First-principles data

## tetragonal ordered Mg₀.₂₅Hg₀.₇₅Te (space group I4̄2m)
r2SCAN+rVV10 and r2SCAN results
average high-frequency dielectric constant ε_∞: 10.46

## HgₓZn₁₋ₓS (x = 0.25)/ZnS₁₋ₓSeₓ (x = 0.125) heterojunction, coherently strained to (001)-oriented ZnS₀.₉₃₇₅Se₀.₀₆₂₅
HSE06 + spin-orbit coupling results
conduction band lineup (ZnS₀.₈₇₅Se₀.₁₂₅ measured from Hg₀.₂₅Zn₀.₇₅S): 0.754 eV
valence band lineup (Hg₀.₂₅Zn₀.₇₅S measured from ZnS₀.₈₇₅Se₀.₁₂₅): 0.119 eV
calculated band gap E_g of Hg₀.₂₅Zn₀.₇₅S: 2.30 eV
calculated band gap E_g of ZnS₀.₈₇₅Se₀.₁₂₅: 3.18 eV

## monoclinic Mn₂Na₂GeS₆ (space group C2/m)
DFT (r2SCAN) results
energy separation to the next valence band of the same spin: 0.00 eV

## orthorhombic YVO₈Se₂ (space group Aem2), conduction-band electrons
r2SCAN + spin-orbit coupling results
thermoelectric power (TEP) at room temperature with doping of 1e+18 per cubic centimetre: -724 μV K⁻¹
thermoelectric power (TEP) at room temperature with doping of 1e+19 per cubic centimetre: -526 μV K⁻¹
thermoelectric power (TEP) at room temperature with doping of 1e+20 per cubic centimetre: -326 μV K⁻¹
thermoelectric power (TEP) at room temperature with doping of 1e+21 per cubic centimetre: -118 μV K⁻¹

## hexagonal NiYP (space group P6₃/mmc), iron atom occupying a nickel lattice site, 1/12 substitution
hybrid DFT (HSE06) results
density of states N(E) averaged over approximately E_F ± 0.4 eV: 0.324 states/eV per atom
electron spin polarization in an energy window around E_F: -13.11 %
net μ_spin per cell: 2.041 μB
largest single-site spin moment (m_max): 2.970 μB

## rhombohedral BiAsTeSe₂ (space group R3m)
r2SCAN+rVV10 results
formation energy from the elements: -0.23 eV/atom

## hexagonal Nb₃YS₆ (space group P6₃/mcm)
r2SCAN shifted to the HSE06 gap results
refractive index in the long-wavelength limit: 3.32
optical dielectric constant: 11.0
index of refraction at 589 nm: 4.52
Δn(λ → ∞): 0.556
optical anisotropy Δn (589 nm): 1.644
lowest photon energy with direct absorption coefficient α_dir ≥ 1 μm⁻¹: 1.72 eV

## CsCl-type CoSi
DFT (r2SCAN) results
minimum cobalt–silicon bond distance d_min: 2.39 Å

## amorphous Hf65Nb35 oxide
r2SCAN with HSE06's shift results
remark: a learned potential made the glass
calculated E_Tauc: 4.311 eV
index of refraction at 633 nm: 2.184

## triclinic Mo₁₀Ag₆O₃₃ (space group P1̄), oxygen-site vacancy, chemical potentials from equilibrium with the compound's decomposition products, position 2i, (x, y, z) = (0.11, 0.67, 0.02)
r2SCAN with HSE06 band edges results
remark: further charges may be stable
defect formation energy with E_F halfway between the VBM and CBM: 1.53 eV

## orthorhombic NiCo₁₄Fe (space group Amm2)
DFT (r2SCAN) results
density of states at the Fermi energy: 0.59 per eV per atom

## Pt3NiZn (space group Cmcm), spins alternating (001) planes
DFT (r2SCAN) results
density of states N(E) averaged over approximately E_F ± 0.2 eV: 0.641 states/eV per atom
largest single-site spin moment (m_max): 0.925 μB
E − E(FM start): 37.22 meV per Ni atom

## orthorhombic PdK₂S₂ (space group Immm), conduction-band electrons
r2SCAN + spin-orbit coupling results
remark: The undoped crystal's own electrons and holes change the coefficient by 10 μV/K or more up to 10¹⁸ per cm³ at 900 K, and the second set's often at heavier doping and lower temperature too. Those values hang on the gap, and on giving electrons and holes the same relaxation time. r2SCAN usually makes a gap too narrow. HSE06 gives these bands a gap of 2.24 eV
peak thermoelectric power factor per relaxation time at room temperature: 25 ×10¹⁰ W/(m K² s)
peak thermoelectric power factor per relaxation time at 600 K: 49 ×10¹⁰ W/(m K² s)
peak thermoelectric power factor per relaxation time at 900 K: 69 ×10¹⁰ W/(m K² s)

## cubic Be₃ZnTe₄ (space group P4̄3m), terbium atom occupying a zinc lattice site
r2SCAN with HSE06 band edges results
N_unpaired (excluding 4f, q = +1): 0.00
N_unpaired (excluding 4f, q = 0): 1

## orthorhombic ZnPt₃Y₃ (space group Cmcm)
DFT (r2SCAN) results
width of the hyperbolic frequency range: 0.00 eV
average interband ε₂ between 800 and 2500 nm: 43

## triclinic CaSb₂F₁₂ (space group P1̄)
r2SCAN+rVV10 results
elastic stiffness C44: 12.6 GPa
elastic stiffness C55: 16.6 GPa
elastic stiffness C66: 7.2 GPa
elastic stiffness C14: 4.1 GPa
elastic stiffness C15: 0.1 GPa
elastic stiffness C16: -0.7 GPa

## orthorhombic CuAgBaSe₂ (space group Cmme)
hybrid DFT (HSE06) results
calculated minimum direct band gap: 2.26 eV
calculated band gap including spin-orbit coupling: 1.85 eV

## monoclinic C₂H₆NO₄RbS₂ (space group P2₁/c)
hybrid DFT (HSE06) results
calculated minimum direct band gap: 7.20 eV
calculated band gap including spin-orbit coupling: 7.11 eV

## Zr4AlC2P (space group P-6m2)
DFT (r2SCAN) results
elastic stiffness C11: 280 GPa
elastic stiffness C12: 77.4 GPa
elastic stiffness C13: 87.5 GPa
elastic stiffness C33: 263 GPa
elastic stiffness C44: 112 GPa

## CuCd2V2O8 (space group P-1)
r2SCAN+U results
average QTAIM charge of Cu: 1.25 e
average QTAIM charge of Cd: 1.42 e
average QTAIM charge of V: 2.29 e
average QTAIM charge of O: -1.08 e

## monoclinic Bi₈Ag₃S₁₃ (space group C2/m)
r2SCAN+rVV10 results
silver 4d occupation number per atom: 9.9
Ag 4d-band center vs. E_F (occupied states): -4.31 eV
bismuth 6s occupation number per atom: 1.9
Bi 6s-band center vs. E_F (occupied states): -11.57 eV
bismuth 6p occupation number per atom: 2.2
sulfur 3p occupation number per atom: 4.7

## YCuF5 (space group C2/c)
r2SCAN+U results
energy above the ground-state hull: 57 meV/atom
crystallographic density D_x: 4.07 g cm⁻³

## monoclinic Ga₂BaGeS₆ (space group C2/c)
hybrid DFT (HSE06) results
calculated minimum direct band gap: 3.17 eV
calculated band gap including spin-orbit coupling: 3.17 eV
lab value: Ga2BaGeS6 (trigonal, R3): band gap 3.26 eV

## tetragonal Al₈Cu₄Th (space group I4/mmm)
DFT (r2SCAN) results
reflectance at 450 nm: 66 %
reflectance at 550 nm: 66 %
reflectance at 633 nm: 67 %
reflectance at 650 nm: 68 %

## Tl2LaHoS4 (space group P2/m)
r2SCAN+rVV10 results
volume: 27.1 Å3/atom

## monoclinic AlSeO₄F (space group C2/c)
DFT (r2SCAN) results
largest ω_LO among the polar modes: 1017 1/cm

## orthorhombic AlLa₃S₆ (space group Cmc2₁)
r2SCAN+rVV10 results
shear modulus: 25.0 GPa
elastic modulus (E): 66.3 GPa
Poisson's ratio: 0.33
crystallographic density D_x: 4.08 g cm⁻³
bulk modulus (K): 63.9 GPa
universal elastic anisotropy (A_U): 0.26

## barium monoferrite (Fe₂BaS₄) (space group I4/m)
DFT (r2SCAN) results
average QTAIM charge of Ba: 1.59 e
average QTAIM charge of Fe: 1.07 e
average QTAIM charge of S: -0.93 e

## triclinic C₆F₈O₄ (space group P1̄), at 6 GPa
r2SCAN+D3(BJ) results
volume: 9.4 Å3/atom

## tetragonal Mn₂PtCo (space group I4̄m2)
PET-OMat-S (machine-learned potential) results
arithmetic mean of the Voigt and Reuss shear moduli: 74.61 GPa
polycrystalline Young's modulus (Hill): 192.6 GPa
elastic modulus C11: 192.0 GPa
elastic modulus C12: 137.3 GPa
elastic modulus C13: 105.6 GPa
elastic modulus C33: 318.5 GPa

## rhombohedral Sc₂Cs₃Cl₉ (space group R3̄c)
r2SCAN+rVV10 results
largest phonon frequency in the Brillouin zone: 384 1/cm
highest LO phonon frequency at Γ: 384 1/cm
DOS-weighted average phonon frequency ω_av: 147 1/cm
Debye temperature from the first moment of the phonon density of states: 281 K
width of the widest forbidden frequency range between phonon bands: 33 1/cm
phonon zero-point energy E_ZP: 27.3 meV/atom

## cubic Y₂C₃O₉ (space group I2₁3), lanthanum atom occupying an yttrium lattice site, defect formation energy minimized over growth conditions
r2SCAN with HSE06 band edges results
defect formation energy at the valence band maximum (q = 0): 0.13 eV
defect formation energy at the valence band maximum (q = -1): 6.83 eV
defect formation energy at the valence band maximum (q = -2): 13.03 eV
defect formation energy at the valence band maximum (q = -3): 19.98 eV
defect formation energy at the valence band maximum (q = -4): 27.84 eV